Calculated properties

## Cu7Au (P-6m2, No. 187)
DFT (r2SCAN) results
conventional cell volume (8 atoms): 98.86 Å³